Bi₄GeTe₇ [#164] by DFT (PBE) => unit cell volume (Z = 1) 419.9 Å³
WHfO₄ [#123] by DFT (PBEsol) => unit cell volume 60.63 Å³, number of formula units Z 1
TiSnPb₂O₆ [#160] by DFT (PBE) => unit cell volume (hexagonal axes) 405.5 Å³, number of formula units Z 3
CrWCN [R3m] by SevenNet-0 (machine-learned potential) => unit cell volume (hexagonal axes, 12 atoms) 117.7 Å³, volume per atom 9.808 Å³
La₄Te₃S₅ [#3] by r2SCAN meta-GGA => unit cell volume 320.2 Å³, number of formula units Z 1, volume per atom 26.68 Å³
FeRe₃B₄ [#6] by PET-OMat-S (machine-learned potential) => unit cell volume 77.62 Å³, number of formula units Z 1
YGa2 [P6/mmm] by DFT (PBEsol) => unit cell volume (3 atoms) 60.54 Å³
Y₂Si₃ [#44] by optB88-vdW => unit cell volume 214.5 Å³, number of atoms in the cell 10
In₂PtNa [#225] by DFT (PBE) => unit cell volume 319.5 Å³, number of atoms in the cell 16
Mo₂S₃Se [#156] by PBE+D3(BJ) => unit cell volume 214.4 Å³, number of formula units Z 2, volume per atom 17.87 Å³
HgSiCS [#156] by DFT (PBEsol) => unit cell volume (Z = 1) 62.67 Å³
Pd₂HfCd [#225] by SevenNet-0 (machine-learned potential) => unit cell volume 284.2 Å³, number of formula units Z 4
Sc5Ga3N8 [Pmmm] by PET-OMAD-S (machine-learned potential) => unit cell volume 169.6 Å³, number of formula units Z 1
YScAu [Pnma] by r2SCAN meta-GGA => unit cell volume 285.2 Å³, number of atoms in the cell 12, volume per atom 23.77 Å³
VFeNa₂O₄ [#12] by SevenNet-0 (machine-learned potential) => unit cell volume 176.4 Å³, number of atoms in the cell 16
Ba₂SeS [#123] by DFT (PBE) => unit cell volume (4 atoms) 140.3 Å³